Simulation summary

r2SCAN meta-GGA run on Mg14NbSn in Amm2 finished: Nb-projected spin moment magnitude from a calculation with spin-orbit coupling = 1.57 μ_B
r2SCAN meta-GGA run on SrYSi4N7 in P63mc, neutral Si vacancy, site 2a at 0 0 0.45, Si-rich finished: change in total magnetic moment = 0.0 μ_B